CsNaPbTe₂ (I4̄m2, no. 119) / r2SCAN / cell volume V 421.9 Å³ / number of atoms in the cell 10
Ag₅HgSbO₆ (P3̄1c, no. 163) / r2SCAN / unit cell volume (26 atoms) 377.4 Å³